Compound  Symmetry  Case  Theory  Thermopower at 600 K for electron doping of 10²⁰ cm⁻³ in the DOS scattering model [μV K⁻¹]  Seebeck coefficient at 600 K and a hole concentration of 10²⁰ cm⁻³ (scattering rate proportional to the DOS) [μV K⁻¹]
Li2CuTaSe4  P-42m  temperature: 600, doping: 20  scattering in proportion to the density of states in r²SCAN with spin-orbit coupling  -148  304
Cs2KAu3Sb2  R-3m  temperature: 600, bands: hse06, doping: 20  Boltzmann transport with scattering in proportion to the density of states (r²SCAN's bands fitted to HSE06's, with spin-orbit coupling)  -78  264